Computed values

r²SCAN+U run on Y3Ga3Cr2O12 (Ia-3d) finished: nearest neighbours (Ga–O) = 1.84 Å, nearest neighbours (Cr–O) = 2.00 Å, nearest neighbours (Y–O) = 2.34 Å
DFT-r2SCAN run on Mo2P3 (P-6m2) finished: nearest neighbours (P–P) = 2.17 Å, nearest neighbours (Mo–P) = 2.40 Å
DFT-r2SCAN run on Ta2Rh3Pd3 (Pmmm) finished: nearest neighbours (Ta–Rh) = 2.70 Å, nearest neighbours (Rh–Pd) = 2.73 Å, nearest neighbours (Pd–Pd) = 2.74 Å
DFT-r2SCAN run on LaPdPtSi2 (P4/nmm) finished: nearest neighbours (Pt–Si) = 2.46 Å, nearest neighbours (Pd–Si) = 2.50 Å, nearest neighbours (La–Si) = 3.24 Å
r²SCAN+U run on LiPm2FeO6 (R-3) finished: nearest neighbours (Fe–O) = 1.84 Å, nearest neighbours (Li–O) = 2.01 Å, nearest neighbours (Pm–O) = 2.35 Å
DFT-r2SCAN run on CaMoN2 (P6_3/mmc) finished: nearest neighbours (Mo–N) = 2.15 Å, nearest neighbours (Ca–N) = 2.36 Å
r²SCAN+rVV10 run on Ba8P3NBr4 (R-3m) finished: nearest neighbours (Ba–N) = 2.91 Å, nearest neighbours (Ba–P) = 3.12 Å, nearest neighbours (Ba–Br) = 3.44 Å
r²SCAN+rVV10 run on K2Ac2US6 (C2/m) finished: nearest neighbours (U–S) = 2.70 Å, nearest neighbours (Ac–S) = 2.96 Å, nearest neighbours (K–S) = 3.22 Å
DFT-r2SCAN run on FrAgH2 (Fd-3m) finished: nearest neighbours (Ag–H) = 1.88 Å, nearest neighbours (Fr–H) = 3.60 Å
DFT-r2SCAN run on Li2BaNb2O7 (C2/m) finished: nearest neighbours (Nb–O) = 1.85 Å, nearest neighbours (Li–O) = 2.05 Å, nearest neighbours (Ba–O) = 2.83 Å
DFT-r2SCAN run on Ca13Y6F43 (R3) finished: nearest neighbours (Y–F) = 2.21 Å, nearest neighbours (Ca–F) = 2.28 Å
DFT-r2SCAN run on Sc3HfCu4 (R-3m) finished: nearest neighbours (Hf–Cu) = 2.74 Å, nearest neighbours (Sc–Cu) = 2.77 Å
DFT-r2SCAN run on BaAu(HF2)F4 (P-1) finished: nearest neighbours (H–F) = 1.14 Å, nearest neighbours (Au–F) = 1.93 Å, nearest neighbours (Ba–F) = 2.69 Å
r²SCAN+rVV10 run on L-SbOF finished: nearest neighbours (Sb–F) = 1.97 Å, nearest neighbours (Sb–O) = 2.01 Å
DFT-r2SCAN run on CaLa2NpN4 (Fmm2) finished: nearest neighbours (Np–N) = 2.27 Å, nearest neighbours (Ca–N) = 2.52 Å, nearest neighbours (La–N) = 2.58 Å
r²SCAN+U run on bilayer Ruddlesden–Popper La3Ni2O7 (Cmcm) finished: nearest neighbours (Ni–O) = 1.94 Å, nearest neighbours (La–O) = 2.38 Å
r²SCAN+rVV10 run on C10H8Cl2I2N2Pt (C2/c) finished: nearest neighbours (H–C) = 1.08 Å, nearest neighbours (N–C) = 1.35 Å, nearest neighbours (C–C) = 1.38 Å, nearest neighbours (N–Pt) = 2.01 Å, nearest neighbours (C–I) = 2.09 Å, nearest neighbours (Pt–Cl) = 2.30 Å
DFT-r2SCAN run on LaZnSi (P6_3/mmc) finished: nearest neighbours (Zn–Si) = 2.43 Å, nearest neighbours (La–Zn) = 3.28 Å
r²SCAN+rVV10 run on Tb4N2Te3 (Pnna) finished: nearest neighbours (Tb–N) = 2.23 Å, nearest neighbours (Tb–Te) = 3.06 Å
r²SCAN+rVV10 run on Ge2Br3F (C2/m) finished: nearest neighbours (Ge–F) = 1.83 Å, nearest neighbours (Ge–Br) = 2.48 Å
r²SCAN+U run on CsBa2Mn2F11 (I4/mmm) finished: nearest neighbours (Mn–F) = 1.87 Å, nearest neighbours (Ba–F) = 2.81 Å, nearest neighbours (Cs–F) = 3.14 Å
DFT-r2SCAN run on Tl2CuMnS4 (Fddd) finished: nearest neighbours (Mn–S) = 2.12 Å, nearest neighbours (Cu–S) = 2.29 Å, nearest neighbours (Tl–S) = 3.19 Å
DFT-r2SCAN run on Ag2IrF6 (C2/m) finished: nearest neighbours (Ir–F) = 1.93 Å, nearest neighbours (Ag–F) = 2.36 Å
DFT-r2SCAN run on K2NiIO6 (C2/m) finished: nearest neighbours (I–O) = 1.86 Å, nearest neighbours (Ni–O) = 1.90 Å, nearest neighbours (K–O) = 2.78 Å
r²SCAN+rVV10 run on MgTl2Po2 (Ibam) finished: nearest neighbours (Mg–Po) = 2.90 Å, nearest neighbours (Tl–Po) = 3.36 Å
DFT-r2SCAN run on Ti3NbC4 (Cmmm) finished: nearest neighbours (Ti–C) = 2.17 Å, nearest neighbours (Nb–C) = 2.20 Å
DFT-r2SCAN run on Hf2ZrNiPd3As4 (Pm) finished: nearest neighbours (Ni–As) = 2.40 Å, nearest neighbours (Pd–As) = 2.50 Å, nearest neighbours (Hf–As) = 2.59 Å, nearest neighbours (Zr–As) = 2.75 Å
r²SCAN+rVV10 run on C6H6O2S (P2_1/c) finished: nearest neighbours (H–O) = 0.99 Å, nearest neighbours (C–H) = 1.08 Å, nearest neighbours (C–O) = 1.34 Å, nearest neighbours (C–C) = 1.35 Å, nearest neighbours (C–S) = 1.68 Å
DFT-r2SCAN run on Ti5ZnSb3 (P6_3/mcm) finished: nearest neighbours (Ti–Zn) = 2.60 Å, nearest neighbours (Ti–Ti) = 2.75 Å, nearest neighbours (Ti–Sb) = 2.79 Å
DFT-r2SCAN run on BaZnSi (Pmmm) finished: nearest neighbours (Si–Si) = 2.43 Å, nearest neighbours (Zn–Si) = 2.48 Å, nearest neighbours (Ba–Zn) = 3.49 Å
r²SCAN+rVV10 run on ScSbTe3 (Pnma) finished: nearest neighbours (Sc–Te) = 2.84 Å, nearest neighbours (Sb–Te) = 2.88 Å
r²SCAN+rVV10 run on C18H12MnNO7 (P-1) finished: nearest neighbours (H–C) = 1.08 Å, nearest neighbours (C–O) = 1.14 Å, nearest neighbours (N–C) = 1.34 Å, nearest neighbours (C–C) = 1.38 Å, nearest neighbours (Mn–C) = 1.79 Å